ZrBaGeO5 (C2/c)
functional: r²SCAN shifted to the HSE06 gap
refractive index at 589 nm nearly parallel to a*: 1.85
refractive index for 589 nm light polarised parallel to the b-axis: 1.89
principal refractive index at 589 nm (axis inclined 8° to c): 1.93

Ta2Ca3O8 (I41/a)
functional: r²SCAN shifted to the HSE06 gap
refractive index for 589 nm light polarised normal to the c axis: 1.98
refractive index at 589 nm for light polarized along c: 1.97

Tl3KCs2Br6 (C2/m)
functional: r²SCAN+rVV10 shifted to the HSE06 gap
refractive index at 589 nm for light polarized along c: 1.94
na(589 nm): 1.97
refractive index for 589 nm light polarised parallel to the b-axis: 1.99

Cs2SbH (Pnma)
functional: r²SCAN+rVV10 shifted to the HSE06 gap
na(589 nm): 2.37
refractive index for 589 nm light polarised parallel to the b-axis: 2.49
refractive index at 589 nm for light polarized along c: 2.33

PaAgTl2S4 (P2/m)
functional: r²SCAN+rVV10 shifted to the HSE06 gap
principal refractive index at 589 nm (axis inclined 53° to c): 3.29
refractive index for 589 nm light polarised parallel to the b-axis: 3.52
index of refraction at 36° to the a-axis for a wavelength of 589 nm: 3.86

Cs3NpO4(OH)2·3H2O (C2/c)
functional: r²SCAN shifted to the HSE06 gap+SOC
index of refraction at 6° to the a-axis for a wavelength of 589 nm: 1.62
refractive index for 589 nm light polarised parallel to the b-axis: 1.71
refractive index at 589 nm nearly normal to the ab plane: 1.76

YHoSe2Br2 (Pmm2)
functional: r²SCAN+rVV10 shifted to the HSE06 gap
na(589 nm): 2.32
refractive index for 589 nm light polarised parallel to the b-axis: 2.46
refractive index at 589 nm for light polarized along c: 2.21

TeOF2 (P21)
functional: r²SCAN+rVV10 shifted to the HSE06 gap
principal refractive index at 589 nm (axis inclined 35° to c): 1.85
index of refraction at 29° to the a-axis for a wavelength of 589 nm: 1.86
refractive index for 589 nm light polarised parallel to the b-axis: 1.87

Cu2La2O2TeSe (P4mm)
functional: r²SCAN shifted to the HSE06 gap
refractive index for 589 nm light polarised normal to the c axis: 2.93
refractive index at 589 nm for light polarized along c: 2.79

MgTiMoP3O12 (R3c)
functional: r²SCAN+U shifted to the HSE06 gap
refractive index for 589 nm light polarised normal to the c axis: 1.86
refractive index at 589 nm for light polarized along c: 2.44

CoY2BaO5 (Pnma)
functional: r²SCAN+U shifted to the HSE06 gap
na(589 nm): 2.07
refractive index for 589 nm light polarised parallel to the b-axis: 2.03
refractive index at 589 nm for light polarized along c: 2.05

C12H6CdF2N2O4 (C2/c)
functional: r²SCAN+rVV10 shifted to the HSE06 gap
refractive index for 589 nm light polarised parallel to the b-axis: 1.59
principal refractive index at 589 nm (axis inclined 30° to c): 1.85
index of refraction at 55° to the a-axis for a wavelength of 589 nm: 1.94

PuAgBa2O6 (C2/m)
functional: r²SCAN shifted to the HSE06 gap
n(589 nm, E nearly ⊥ ac): 2.72
index of refraction at 15° to the a-axis for a wavelength of 589 nm: 2.73
principal refractive index at 589 nm (axis inclined 21° to c): 2.74

AgNi(SO4)F (P-1)
functional: r²SCAN+U shifted to the HSE06 gap
refractive index at 589 nm nearly normal to the ab plane: 1.74
index of refraction at 27° to the a-axis for a wavelength of 589 nm: 1.74
refractive index at 589 nm in a direction 14° from the b axis: 1.76

TiTl2Br5Cl (I4mm)
functional: r²SCAN+rVV10 shifted to the HSE06 gap
refractive index for 589 nm light polarised normal to the c axis: 2.48
refractive index at 589 nm for light polarized along c: 2.49

C11H17ClO2 (P-1)
functional: r²SCAN+rVV10 shifted to the HSE06 gap
index of refraction at 38° to the a-axis for a wavelength of 589 nm: 1.61
n(589 nm, E nearly ⊥ ac): 1.65
principal refractive index at 589 nm (axis inclined 47° to c): 1.74

BaCs4P6O18 (P31c)
functional: r²SCAN shifted to the HSE06 gap
refractive index for 589 nm light polarised normal to the c axis: 1.58
refractive index at 589 nm for light polarized along c: 1.55

PbH3SBr3 (Cm)
functional: r²SCAN+rVV10 shifted to the HSE06 gap
refractive index at 589 nm nearly parallel to a*: 2.14
refractive index for 589 nm light polarised parallel to the b-axis: 2.19
principal refractive index at 589 nm (axis inclined 3° to c): 2.23

Ba4Si3Br2 (P21/c)
functional: r²SCAN+rVV10 shifted to the HSE06 gap
index of refraction at 15° to the a-axis for a wavelength of 589 nm: 3.08
refractive index for 589 nm light polarised parallel to the b-axis: 3.24
principal refractive index at 589 nm (axis inclined 27° to c): 3.29

ZnCeBa2Se5 (Cmc21)
functional: r²SCAN+rVV10 shifted to the HSE06 gap
na(589 nm): 2.99
refractive index for 589 nm light polarised parallel to the b-axis: 2.95
refractive index at 589 nm for light polarized along c: 2.78

BiZn2O6P (Pnma)
functional: r²SCAN shifted to the HSE06 gap+SOC
na(589 nm): 1.91
refractive index for 589 nm light polarised parallel to the b-axis: 2.00
refractive index at 589 nm for light polarized along c: 1.98

CrSO4·5H2O (P-1)
functional: r²SCAN+U+rVV10 shifted to the HSE06 gap
principal refractive index at 589 nm (axis inclined 15° to c): 1.53
refractive index at 589 nm in a direction 21° from the b axis: 1.55
index of refraction at 29° to the a-axis for a wavelength of 589 nm: 1.55

RbGeBrF2 (P21/m)
functional: r²SCAN+rVV10 shifted to the HSE06 gap
refractive index at 589 nm nearly normal to the ab plane: 1.63
refractive index for 589 nm light polarised parallel to the b-axis: 1.68
index of refraction at 5° to the a-axis for a wavelength of 589 nm: 1.99

PuYLi2Te4 (P2/m)
functional: r²SCAN+rVV10 shifted to the HSE06 gap
refractive index at 589 nm nearly parallel to a*: 2.86
refractive index for 589 nm light polarised parallel to the b-axis: 3.12
principal refractive index at 589 nm (axis inclined 5° to c): 3.23